Computed values

At the r2SCAN+U level, the copper manganese palladium oxide CuMnPdO4 [Imma] shows an atomic volume of 11.0 Å³ per atom.